Calculated properties

When hexagonal Li2BaSiO4 (P63cm) is calculated with r²SCAN (remark: signs depend on the cell's orientation), the linear EO (Pockels) coefficient r33 is 1.30 pm/V, the linear EO (Pockels) coefficient r51 is -0.97 pm/V and the linear EO (Pockels) coefficient r13 is -0.93 pm/V. We ran r²SCAN on monoclinic Cu2CdSiSe2S2 (C2) (remark: signs depend on the cell's orientation) and found that its linear EO (Pockels) coefficient r32 is 1.81 pm/V, its linear EO (Pockels) coefficient r43 is 1.58 pm/V, its linear EO (Pockels) coefficient r12 is -1.25 pm/V, its linear EO (Pockels) coefficient r63 is 1.21 pm/V, its linear EO (Pockels) coefficient r52 is 1.15 pm/V and its linear EO (Pockels) coefficient r61 is -1.02 pm/V. When triclinic AgZn3InS5 (P1) is calculated with r²SCAN (remark: signs depend on the cell's orientation), the linear EO (Pockels) coefficient r51 is -0.20 pm/V, the linear EO (Pockels) coefficient r42 is -0.20 pm/V, the linear EO (Pockels) coefficient r22 is -0.18 pm/V, the linear EO (Pockels) coefficient r23 is -0.18 pm/V, the linear EO (Pockels) coefficient r32 is -0.16 pm/V and the linear EO (Pockels) coefficient r33 is 0.14 pm/V. When Sr6Ta2O11 (P1) is calculated with r²SCAN (remark: signs depend on the cell's orientation), the linear EO (Pockels) coefficient r13 is 0.21 pm/V, the linear EO (Pockels) coefficient r52 is 0.21 pm/V, the linear EO (Pockels) coefficient r12 is -0.16 pm/V, the linear EO (Pockels) coefficient r41 is -0.13 pm/V, the linear EO (Pockels) coefficient r43 is 0.12 pm/V and the linear EO (Pockels) coefficient r51 is 0.08 pm/V. We ran r²SCAN on orthorhombic La4O4Se2S (Amm2) (remark: signs depend on the cell's orientation) and found that its linear EO (Pockels) coefficient r13 is 8.83 pm/V, its linear EO (Pockels) coefficient r51 is 8.70 pm/V, its linear EO (Pockels) coefficient r33 is 1.14 pm/V, its linear EO (Pockels) coefficient r42 is -0.36 pm/V and its linear EO (Pockels) coefficient r23 is -0.21 pm/V. When monoclinic Sr2Al2SiO7 (P21) is calculated with r²SCAN (remark: signs depend on the cell's orientation), the linear EO (Pockels) coefficient r43 is -0.24 pm/V, the linear EO (Pockels) coefficient r12 is 0.23 pm/V, the linear EO (Pockels) coefficient r41 is -0.19 pm/V, the linear EO (Pockels) coefficient r22 is 0.15 pm/V, the linear EO (Pockels) coefficient r32 is 0.13 pm/V and the linear EO (Pockels) coefficient r52 is -0.11 pm/V. When triclinic BaBS3 (P1) is calculated with r2SCAN and r2SCAN+rVV10 (remark: signs depend on the cell's orientation), the linear EO (Pockels) coefficient r22 is 2.76 pm/V, the linear EO (Pockels) coefficient r52 is 2.59 pm/V, the linear EO (Pockels) coefficient r42 is 1.48 pm/V, the linear EO (Pockels) coefficient r62 is 1.22 pm/V, the linear EO (Pockels) coefficient r12 is -1.13 pm/V and the linear EO (Pockels) coefficient r43 is -1.09 pm/V.